Computed values

Formula & Symmetry & System & Method & Remark & Result \\
\hline
KNaRbSe$_{4}$Ta & I-4 & - & N12 & - & electron effective mass 1.16 m_0 \\
LaOSbTe$_{2}$ & P4/nmm & - & r2SCAN+rVV10 & - & energy per unit area required to peel a layer from the bulk 28.7 meV Å⁻²; energy of exfoliation 52 meV atom⁻¹; single-layer work function Φ 4.83 eV; monolayer thickness excluding van der Waals radii 12.45 Å; layer strain upon isolation from the bulk -0.2 % \\
C10H16O5 & P1 & at 2 GPa & HSE06+BSE & - & binding energy of the lowest zero-momentum exciton 1.690 eV; optical gap (lowest bright exciton) 6.246 eV; n at 589 nm including e–h interaction 1.719 \\
C$_{4}$H$_{6}$ClCuN$_{10}$ & P2/c & - & r2SCAN+rVV10 & - & dE_g/dP -212 meV/GPa; calculated band gap volume deformation potential 2.42 eV; calculated hydrostatic deformation potential of the lowest direct gap (dE/d ln V) 2.42 eV; bulk modulus −V(∂P/∂V) 11.4 GPa \\
orthorhombic BaI$_{2}$(001)/cubic CdTe(111)B interface & - & - & r2SCAN+rVV10 & - & W$_{sep}$ 0.45 J m-2; closest atomic contact across the interface 2.83 Å; interface dipole -1.62 eV \\
F-43m cadmium telluride (100)/R-3m lithium cobalt oxide (10-14) & - & - & r2SCAN+rVV10 with HSE06 band edges & - & valence band offset E$_{v}$(CdTe) − E$_{v}$(LiCoO$_{2}$) 1.89 eV; conduction band offset E$_{c}$(CdTe) − E$_{c}$(LiCoO$_{2}$) -1.07 eV \\
CaSe$_{3}$Zr & Pnma & - & DFT-r2SCAN & - & mean atomic volume 25.0 Å³ per atom \\
Sc$_{x}$Mn$_{1-x}$S (x = 0.5) & Fm-3m & disordered solid solution & DFT-r2SCAN & - & mean nearest-neighbour Sc–S distance 2.61 Å; mean nearest-neighbour Mn–S distance 2.58 Å \\
MgPb3S4 & C2/m & - & DFT-HSE06 & - & lowest Γ-point phonon frequency excluding acoustic modes (imaginary reported as negative) 47.35 1/cm \\
Ni3In & P63/mmc & As substituting for In, 1 in 6 & DFT-r2SCAN & doubtful: the average over energy may be far from the value at the Fermi level itself, and can even change the other way & near-Fermi-level density of states (DOS, window half-width ≈ 0.4 eV) 0.850 states/eV per atom \\
ScSn$_{2}$Y & Amm2 & - & DFT-PBEsol & - & near-Fermi-level density of states (DOS, window half-width ≈ 0.2 eV) 0.581 states/eV per atom; average band velocity magnitude at E$_{F}$ 4.300 10⁵ m/s; G$_{H}$ 34.28 GPa; Hill Young's modulus E$_{H}$ 89.05 GPa; Hill-averaged Poisson ratio 0.299; speed of sound (longitudinal, polycrystalline) 4.394 km/s \\
cubic Mo(111)/rhombohedral Bi$_{2}$Te$_{2}$Se(0001) interface & - & - & r2SCAN+rVV10 & - & closest atomic contact across the interface 2.79 Å \\